Simulation summary

- marcasite iron disulfide(101), terminated by S over Fe: r²SCAN position of filled surface states above the valence band edge 0.15 eV, depth of empty surface states below the conduction band minimum 0.39 eV, mean of the two principal surface stresses (tension positive) 0.3 N/m
- orthorhombic-I ZrO2 (Pbca), (121) surface, ending in O over 4 O: r²SCAN position of filled surface states above the valence band edge 0.35 eV, mean of the two principal surface stresses (tension positive) 3.6 N/m
- α-magnesium sulfate(112), terminated by O over O and O: r²SCAN position of filled surface states above the valence band edge 0.36 eV, depth of empty surface states below the conduction band minimum 0.10 eV, mean of the two principal surface stresses (tension positive) 0.0 N/m
- SrS3 (P-421m), (100) surface, ending in S over SrS: r²SCAN position of filled surface states above the valence band edge 0.33 eV, mean of the two principal surface stresses (tension positive) 0.5 N/m
- BiCuO3(011) (No. 62), terminated by half a layer of O over half a layer of Cu, half a layer of O and Bi: r²SCAN position of filled surface states above the valence band edge 0.35 eV, mean of the two principal surface stresses (tension positive) -0.2 N/m
- copper tetraborate (CuB4O7) (No. 63), (100) face, terminated by O over B: r²SCAN position of filled surface states above the valence band edge 0.63 eV, mean of the two principal surface stresses (tension positive) 2.0 N/m
- Sc2Ti2O7(111) (No. 12), terminated by O over O and Sc: r²SCAN position of filled surface states above the valence band edge 0.15 eV, mean of the two principal surface stresses (tension positive) 0.6 N/m
- Ga2AlN3(010) (No. 44), terminated by GaN over AlN: r²SCAN position of filled surface states above the valence band edge 0.19 eV, depth of empty surface states below the conduction band minimum 0.16 eV, mean of the two principal surface stresses (tension positive) -0.7 N/m
- SrVF6(1-10) (No. 2), terminated by F over F and F: r2SCAN+U position of filled surface states above the valence band edge 0.29 eV, mean of the two principal surface stresses (tension positive) 0.9 N/m
- orthorhombic Y2Mo3O12 (Pbcn), (011) surface, ending in 2 O (out of 3 O) over Mo (out of MoO), O (out of MoO), O, O, O, O, O (out of 3 O), O, Y2Mo2, 6 O, Y2Mo2, O, 3 O, O, O, O, O, MoO, MoO, O, O, O, O, 3 O and O: r²SCAN position of filled surface states above the valence band edge 0.40 eV, mean of the two principal surface stresses (tension positive) 0.4 N/m
- LiDyP4O12 (C2/c), (001) surface, ending in half a plane of O over O, half a plane of O and P: r²SCAN (remark: 4f levels left out) position of filled surface states above the valence band edge 1.67 eV, depth of empty surface states below the conduction band minimum 0.11 eV, mean of the two principal surface stresses (tension positive) 0.8 N/m